Simulation summary

r2SCAN+U run on LiLuMo3O8 (space group P6_3mc) finished: elastic shear modulus = 76 GPa, Young's modulus E = 197 GPa
r2SCAN+rVV10 run on C7H7NO6Sr (space group P-1) finished: hull distance = 145 meV per atom, cohesive energy per atom = 5.18 eV/atom, ρ = 2.17 g/cm^3
DD-r2SCANH with spin-orbit coupling run on double perovskite LuNbO6Sr2 finished: DD-r2SCANH minimum direct gap minus fundamental gap = 0.00 eV
MACE-MPA-0 (machine-learned potential) run on Ga5N4Sb (space group I-4m2) (remark: doubtful: it relaxed to a cell whose proportions differ from the given one's by over 8%) finished: C44 = 3.16 GPa, Poisson's ratio (Voigt–Reuss–Hill average) = 0.406